{"formula": "Zr2TiC3", "sg": "P-3m1, #164", "case": "dilute-limit In incorporation", "xc": "r2SCAN meta-GGA", "solution energy of In relative to its pure element [eV]": 3.62, "E_sol(In) at the solubility limit [eV]": 3.97, "In solute misfit volume ΔV [Å3]": 17.9}